Computed values

formula, symmetry, case, method, remark, calculated band gap [eV]
CuPd2Sc3, "P4/mmm, no. 123", -, r2SCAN meta-GGA, -, 0.0
BiAuCa, "P6_3/mmc, no. 194", on the lattice of CaAgBi, rMS-RPBEl, -, 0.0
AuRu4Ta, "F-43m, no. 216", -, HSE06 hybrid DFT, -, 0.0
VTiO3, "R3c, no. 161", -, HSE06 hybrid DFT, not the ground state, 0.6